formula & symmetry & method & remark & result \\
\hline
AlY2CaO5Cl & P4/nmm & r2SCAN+rVV10 & - & net moment per formula unit 0.00 μB \\
Be2Sc & P6/mmm & r²SCAN & - & magnetic moment 0.00 μB per formula unit \\
Co2Ga2Se5 & P-3m1 & HSEsol & another spin order may be lower & magnetic moment 2.00 μB/formula unit \\
TaNiP2 & Pnma & GGA-PBE & - & total spin moment 0.00 μB/formula unit \\
vanadium diselenide (VSe2) & R3m & PBE+D3(BJ) & other calculations of this phase find no net moment & total magnetic moment 0.83 μB per formula unit \\
Zr5Sb4 & P63/mcm & r²SCAN & - & magnetic moment 0.00 μB/formula unit \\
Ag2Zn2FeP3O12 & P21 & r2SCAN+U & - & total spin moment 0.00 μB/formula unit \\
PdHf5Ca & P21/m & r²SCAN & the magnetic order is undecided & net magnetic moment 0.24 μB per formula unit \\
MgCaLi2C4N2 & Cm & r²SCAN & - & total spin moment 0.00 μB per formula unit \\
MnNiTi2O6 & R3 & GGA-PBEsol & not the ground state & total spin moment 6.99 μB per formula unit \\
Co2GeSi & P21/m & SCAN & another spin order may be lower & net magnetic moment per f.u. 0.97 μB \\
MgPd2Pb & I4/mmm & r²SCAN & - & magnetic moment 0.00 μB/formula unit \\
CoRu & P3m1 & r²SCAN & another spin order may be lower & net magnetic moment per f.u. 1.71 μB \\
YKTe2 & P63/mmc & r2SCAN+rVV10 & - & magnetic moment 0.00 μB/formula unit \\
RbPbI3 & Cmcm & r2SCAN+rVV10 & - & total spin moment 0.00 μB per formula unit \\
L12 Pt3Cr & Pm-3m & DFT-LDA & - & magnetic moment 2.60 μB per formula unit \\
AsBrCl7 & P-1 & r2SCAN+rVV10 & - & magnetic moment 0.00 μB/formula unit \\
NaAu2Al2 & I4/mmm & r²SCAN & - & magnetic moment 0.00 μB/formula unit \\
Bi2TeS2 & Immm & r2SCAN+D4 & - & net moment per formula unit 0.00 μB \\
Mn3As2 & Ibam & r2SCAN+rVV10 & - & net magnetic moment per f.u. 0.00 μB \\
PtNi2 & P-3m1 & PBEsol+SOC & another spin order may be lower & magnetic moment per formula unit 1.61 μB \\
WVF6 & R-3 & r²SCAN & - & total magnetic moment 5.00 μB/formula unit \\
Cu4P2O9 & Pnma & PBEsol+U & - & total magnetic moment per formula unit 3.98 μB \\
copper magnesium tin sulfide (Cu2MgSnS4) & I-42m & r²SCAN & - & net moment per formula unit 0.00 μB \\
NdTaO4 & I222 & r²SCAN & 4f moments left out & total spin moment per formula unit 0.00 μB \\
Au3BiI6 & R3 & r2SCAN+rVV10 & - & total magnetic moment 0.00 μB per formula unit \\
Cu4Al4TeO32S7 & Cm & r2SCANh & - & total magnetic moment 0.00 μB per formula unit \\
PbSe3 & P21/m & r2SCAN+rVV10 & - & magnetic moment per formula unit 0.00 μB \\
Fe2Ga & P-3m1 & WC & - & magnetic moment 4.51 μB/formula unit \\
CoFe2 & P-3m1 & PBEsol+SOC & - & total spin moment 6.80 μB/formula unit \\
Pb2Mn11As6 & P-3m1 & r²SCAN & - & magnetic moment 0.00 μB/formula unit \\
NaTe2O6 & C2/m & GGA-PBEsol & - & net magnetic moment 0.00 μB/formula unit \\